{"compound": "WPb2O5", "space_group": "C2/m", "method": "r2SCAN", "bulk modulus [GPa]": 35}
{"compound": "NbLaO4", "space_group": "Cmc21", "method": "r2SCAN", "spontaneous polarisation [μC/cm²]": 47.0, "switching barrier upper bound [meV/atom]": 40.9, "polar well depth upper bound [meV/atom]": 40.9, "ideal switching field upper bound [MV/cm]": 15.4, "non-polar reference's energy above the crystal [meV/atom]": 40.9}
{"compound": "Ba2InGa4Ge3", "space_group": "P-4m2", "method": "r2SCAN", "wavelength (dip in reflectance) [nm]": 620, "reflectance (dip in reflectance) [%]": 56}
{"compound": "ordered CoSe1.5S0.5", "space_group": "C2/m", "method": "r²SCAN+rVV10", "volume [Å³ per atom]": 17.1}
{"compound": "PtSr4O6", "space_group": "R-3c", "method": "r2SCAN", "electron density of states mass [m_e]": 11, "effective density of conduction states at 300 K [per cm³]": 8.6e+20, "distance to the next conduction band [eV]": 0.00, "hole mass [m_e]": 3.2, "hole density of states mass [m_e]": 4.2, "effective density of valence states at 300 K [per cm³]": 2.2e+20}
{"compound": "Al5PAs2Sb2", "space_group": "R3m", "system": "neutral Cu interstitial defect, 40-atom cell, chemical potentials of the pure elements", "method": "LDA", "remark": "doubtful: it includes the strain energy of another functional's geometry", "formation energy [eV]": 1.27}
{"compound": "Mn2CaSr3O5S2", "space_group": "I-4m2", "system": "for T = 300 K", "method": "r2SCAN", "lattice thermal conductivity [W/(m K)]": 4.1, "isotopically pure lattice thermal conductivity [W/(m K)]": 4.1, "lattice thermal conductivity in 100 nm grains [W/(m K)]": 3.0, "lattice thermal diffusivity [mm²/s]": 1.9, "isochoric heat capacity [MJ/(m³ K)]": 2.14, "heat capacity weighted anharmonic linewidth percent of frequency": 2.7}
{"compound": "HgZrMgB3", "space_group": "P-3m1", "method": "r2SCAN", "volume [Å³ per atom]": 12.8}